Simulation summary

formula	space group	case	theory	single-grain lattice thermal conductivity κl (a axis, 100 nm grain) [W/m·K]	intragranular κ_lat along the b axis (grain size 100 nm) [W/m·K]	intragranular κ_lat along the c axis (grain size 100 nm) [W/m·K]
delafossite CuCoO2	R-3m	at 300 K	r2SCAN+U	48	48	43
Ca3Cu2O5	#71	evaluated at temperature T = 300 K	r2SCAN	6.6	7.1	4.3
BiInTe	Pnma	at 300 K	r2SCAN+rVV10	1.1	2.6	0.73
ZnWN2	#186	evaluated at temperature T = 600 K	r2SCAN	11	11	3.6
BaSr2CaSe4	#10	evaluated at temperature T = 600 K	r2SCAN+rVV10	1.7	1.9	1.7
BaHfN2	#129	evaluated at temperature T = 300 K	r2SCAN	5.8	5.8	3.1
Ba2GeTe2S2	#11	evaluated at temperature T = 600 K	r2SCAN+rVV10	0.47	0.66	0.51
Ba2SiS4 (barium orthothiosilicate)	#11	evaluated at temperature T = 300 K	r2SCAN+rVV10	0.84	1.1	1.1
Ru2Sb3P	Pm	at 600 K	r2SCAN	4.3	6.2	4.6
BaB5O7F3	Cmc21	at 300 K	r2SCAN	1.2	0.52	1.5
SrCa3Se4	Cmmm	at 600 K	r2SCAN+rVV10	3.2	2.8	3.4
TeSe2	C2	at 600 K	r2SCAN+rVV10	0.45	0.67	1.5
CeHf7O16	#2	evaluated at temperature T = 300 K	r2SCAN	4.1	3.9	3.6
ZnGeSe2	P3m1	at 300 K	r2SCAN+rVV10	2.9	2.9	1.5
CaZrV2O8	#119	evaluated at temperature T = 300 K	r2SCAN	4.1	4.1	5.8
rosiaite-type lead metaantimonate	-	evaluated at temperature T = 300 K	r2SCAN	5.9	5.9	1.9